Simulation summary

Mg₂PdF₈ (C2/m, No. 12) was studied in r2SCAN (remark: without LO-TO splitting), where its highest zone-center phonon frequency equals 621 cm-1.

Within optB88-vdW, antifluorite K2Se (Fm-3m) is found to have a formation energy of -1.21 eV/atom. Measurements on K2Se (Fm-3m) find a formation enthalpy of -375 kJ/mol (cubic).

The (11-20) surface of Cu3TaTe3Se (R3m) (ending in Te over half a plane of Cu and CuTaTeSe, from the bulk band edges) was studied in HSE06, where its surface ionization energy equals 4.83 eV.

Sr₂NiCmO₆ (Fm3̄m, No. 225) was studied in r2SCAN+U, where its volume equals 13.1 Å³/atom.

Within r2SCAN, BaSr₂TeO₆ (P2₁/c, No. 14) is found to have an elastic constant (C46) of -6.4 GPa.

Within r2SCAN, CoRh₃ (Pm3̄m, No. 221) is found to have an interband ε2 (3 eV) of 15 and an interband ε2 (5 eV) of 5.2.

Within HSE06, a Nd substitutional on K in scheelite-type potassium periodate (remark: further charges may be stable; 4f levels left out) is found to have a transition level above valence band (+2/+1) of 3.02 eV and a transition level below conduction band (+2/+1) of 1.42 eV.

the GaP (100)/TiGe₂ interface was studied in r2SCAN, where its interface energy equals 0.89 J/m².

MnScIrO₆ (P3̄1c, No. 163) (at a temperature of 300 K) was studied in r2SCAN+U (remark: metallic, and in good metals electrons carry most of the heat; the lattice part leaves out scattering by electrons, so may be too high), where its lattice thermal conductivity within one 100 nm grain (a) equals 5.3 W/(m K), its lattice thermal conductivity within one 100 nm grain (b) equals 5.3 W/(m K) and its lattice thermal conductivity within one 100 nm grain (c) equals 4.7 W/(m K).

Pd4BiSb (C2/m) was studied in r2SCAN, where its electrons per atom (filled shells, Pd 4d) equals 9.4, its band centre from the Fermi level (filled shells, Pd 4d) equals -2.81 eV, its electrons per atom (filled shells, Bi 6s) equals 1.8, its band centre from the Fermi level (filled shells, Bi 6s) equals -11.09 eV, its electrons per atom (filled shells, Bi 6p) equals 3.1 and its band centre from the Fermi level (filled shells, Bi 6p) equals -3.90 eV.

C₄Cl₃CoO₄Pb (R3, No. 146) (fixed C₄Cl₃CoO₄Sn cell) was studied in HSE06+BSE, where its energy of the lowest bright exciton equals 2.454 eV.

Within r2SCAN+rVV10, Ag₂VF₈ (C2/m, No. 12) (remark: has imaginary modes; without LO-TO splitting) is found to have a highest zone-center phonon frequency of 659 cm-1.

La₄Ge₂Bi (I4̄2d, No. 122) was studied in r2SCAN, where its elastic constant (C11) equals 86.7 GPa, its elastic constant (C12) equals 16.5 GPa, its elastic constant (C13) equals 32.8 GPa, its elastic constant (C33) equals 104 GPa, its elastic constant (C44) equals 23.7 GPa and its elastic constant (C66) equals 21.0 GPa.

Within r2SCAN, Ca2Pd2In (C2/c) is found to have a rms displacement at 298 K (In, a) of 0.100 Å, a rms displacement at 298 K (In, b) of 0.103 Å and a rms displacement at 298 K (In, c) of 0.090 Å.

Within r2SCAN+rVV10, Y₄SnTe₄ (C2/m, No. 12) is found to have a states at Fermi level with spin-orbit coupling of 0.08 per eV per atom.

Within r2SCAN, Ca₂SnO₂S₂ (C2/m, No. 12) is found to have a bulk over shear modulus of 2.46, a longitudinal sound speed of 5.13 km/s, a transverse sound speed of 2.63 km/s, a mean sound speed of 2.95 km/s, a Debye temperature of 334 K and a minimum lattice thermal conductivity of 0.84 W/(m K).

CuNiF₄ (Cmmm, No. 65) was studied in r2SCAN+U, where its quadrupole coupling size (Ni) equals 18.9 MHz and its highest NQR line (Ni) equals 9.45 MHz.

anti-NiAs-type niobium nitride was studied in r2SCAN, where its reflectance (450 nm) equals 49 %, its reflectance (550 nm) equals 44 %, its reflectance (633 nm) equals 45 % and its reflectance (650 nm) equals 44 %.

BaZnPF (P4/nmm, No. 129) was studied in r2SCAN, where its energy above hull equals 0.0 meV/atom, its cohesive energy equals 4.05 eV/atom and its density equals 5.15 g/cm³.

Within MACE-MPA-0 (machine-learned potential), Mg₃IrO₆ (R3̄, No. 148) (biaxial ε∥ = +1%, (0001) plane) is found to have a volume of 11.3 Å³/atom.

Within r2SCAN+U, RbPb₂NpBr₈ (P2/m, No. 10) is found to have a sizes of spin moments (with spin-orbit coupling, Np) of 3.65 μB and a net spin moment (with spin-orbit coupling) of 3.88 μB per formula unit.

Within r2SCAN, Na₂ZnAlF₇ (Imma, No. 74) is found to have an energy above hull of 7 meV/atom, a cohesive energy of 4.45 eV/atom and a density of 3.44 g/cm³.

Within r2SCAN+U shifted to the HSE06 gap, Li2V2(PO4)3 (P21/c) is found to have a theoretical onset above band gap of 0.03 eV, an onset of direct absorption at 10 per μm of 1.70 eV, a direct absorption at 589 nm of 12 per μm and an efficiency of an ideal solar cell 0.5 μm thick by direct absorption of 22.6 %.

MgGaAlTe₂Se₂ (P1, No. 1) was studied in r2SCAN+rVV10, where its mean electron effective mass equals 0.45 m_e.

Rb₃Ce₃MgS₈ (R3̄m, No. 166) was studied in r2SCAN+rVV10, where its magnetisation equals 0.027 T and its spin polarisation at Fermi level equals 100 %.

Within PBEsol, In₅P₄As (Imm2, No. 44) is found to have a hole mass (harmonic mean over directions) of 0.080 m_e, a shear modulus (Hill average) of 31.09 GPa, a Young's modulus (Hill average) of 80.35 GPa, a Poisson's ratio (Hill average) of 0.292 and a Vickers hardness (empirical estimate) of 4.695 GPa.

Th₂CmO₆ (P3̄m1, No. 164) was studied in r2SCAN, where its sizes of spin moments (with spin-orbit coupling, Cm) equals 5.67 μB and its net spin moment (with spin-orbit coupling) equals 5.82 μB per formula unit.

Within r2SCAN, Ba₂MgNbO₆ (Fm3̄m, No. 225) is found to have a formation energy of -2.94 eV/atom.

Within r2SCAN, TaSn (P2₁3, No. 198) is found to have a reflectance (450 nm) of 44 %, a reflectance (550 nm) of 46 %, a reflectance (633 nm) of 49 % and a reflectance (650 nm) of 49 %.

Within r2SCAN, BaAu₄In₂ (I4/mmm, No. 139) is found to have an elastic constant (C11) of 124 GPa, an elastic constant (C12) of 58.6 GPa, an elastic constant (C13) of 47.2 GPa, an elastic constant (C33) of 113 GPa, an elastic constant (C44) of 10.9 GPa and an elastic constant (C66) of 14.5 GPa.

Within r2SCAN with hybrid band edges, amorphous Hf0.9Nb0.1O2.05 on 4H-SiC (remark: a learned potential made the glass) is found to have a hole barrier of 1.99 eV.

Within r2SCAN, the 119Sn Mössbauer spectrum of NbNi15Sn4 (P4/mmm) is found to have a mean isomer shift against CaSnO3 or SnO2 of 1.38 mm/s.